[r2SCAN] V2Ta2C3 (space group R3m, rhombohedral): density = 10.69 g/cm³, mean distance to the nearest neighbour = 2.112 Å, lattice constant a = 3.032 Å, lattice constant c = 29.27 Å, mean distance from the V site to its first shell of neighbours = 2.094 Å